First-principles data

According to r2SCAN meta-GGA, TaNb2Ru [P4/mmm] has an unscreened free-carrier plasma energy ħω_p of 5.59 eV, a minimum unscreened ħω_p over polarizations of 4.80 eV, a lowest plasmon excitation energy of 14.45 eV, a Q_LSP (−ε′/ε″) at 633 nm of 0.10, a solar absorptance αs (opaque) of 35 % and a luminous transmittance of a 10 nm thick film of 17 %.

At the r2SCAN with hybrid band edges level, an a-LaYO3/WS2 monolayer stack (remark: a learned potential made the glass; this method failed its lab check) shows a conduction-edge offset (barrier for electrons) of 3.255 eV and a valence-edge offset (barrier for holes) of 0.04 eV.

At the r2SCAN meta-GGA level, CrNi5Pt6 [Immm] shows a mean Cr Bader volume of 9.3 Å^3, a mean Ni Bader volume of 10.0 Å^3 and a mean Pt Bader volume of 16.7 Å^3.

According to r2SCAN with HSE06 band edges, oxygen-site carbon in P4ON6 [Pnnm] (in equilibrium with the competing phases the host would decompose into) has a formation energy E_f of the defect with charge 0 for a Fermi level at the top of the valence band of 3.69 eV, a formation energy E_f of the defect with charge -1 for a Fermi level at the top of the valence band of 6.48 eV and a formation energy E_f of the defect with charge -2 for a Fermi level at the top of the valence band of 10.50 eV.

At the HISS level, TiIr5P [P4/mmm] (with the lattice vectors of TiPt5P) shows a lowest optical phonon frequency at Γ (imaginary shown as negative) of 92.14 cm^-1.

According to r2SCAN+SOC, tantalum-site titanium (8-fold site) in TaMo [I4/mmm] (substitution level 1/16) (remark: doubtful: it includes the strain energy of another functional's geometry) has an energy of substitution of 0.21 eV.

According to r2SCAN meta-GGA, MoO3 (molybdic oxide) [P63] has a me* (∥ ab) of 1.3 m_0 and a me* along c of 1.2 m_0.

At the r2SCAN+U+rVV10 level, CdCoBr4 [C2221] shows an E_hull of 82 meV per atom and a D_calc of 4.46 g/cc.